Calculated properties

r²SCAN+rVV10 predicts that Cs3NiO2 [Pnnm] has a calculated least direct gap of 0.90 eV.

r²SCAN gives TaVN [P3m1] (on the lattice of TaVC) a density of states within about 0.2 eV of the Fermi level of 0.516 states/eV per atom, a mean Fermi velocity of 4.539 10⁵ m/s, a Drude plasma energy (mean over directions) of 5.160 eV, a Drude plasma energy (in the basal plane) of 4.990 eV, a Drude plasma energy (along c) of 5.484 eV and a resistivity times mean free path, ρλ (mean over directions) of 9.806 10⁻¹⁶ Ω m².

PBE+D3(BJ) predicts that Janus SnSSe [P3m1] (at 1.5 GPa) (remark: doubtful) has a static dielectric constant of 20.

GGA-PBEsol gives defect chalcopyrite cadmium gallium telluride a calculated band gap of 1.1 eV.